First-principles data

Compound & Space group & Case & Method & Remark & Result \\
\hline
ScIrSn intermetallic & P$\bar{6}$2m, No. 189 & (10$\bar{1}$0) facet, 6.5 Å thick film & HSE06 & doubtful: it includes the strain energy of another functional's geometry & surface energy γ 1.7 J m⁻² \\
SrCu$_2$GeS$_4$ & I$\bar{4}$2m, No. 121 & - & r2SCAN shifted to the HSE06 gap & - & refractive index perpendicular to the c axis at 589 nm 2.81; index of refraction along c at a wavelength of 589 nm 2.54 \\
suredaite (PbSnS$_3$) & - & (001) facet & r2SCAN+rVV10 & - & surface IP 5.7 eV \\
MgF$_2$(100) [P4$_2$/mnm]/SiO$_2$(01$\bar{1}$1) [P3$_2$21] heterostructure & - & - & r2SCAN+rVV10 with HSE06 band edges & - & VBO (MgF$_2$ relative to SiO$_2$) -1.93 eV; CBO (MgF$_2$ relative to SiO$_2$) -0.163 eV \\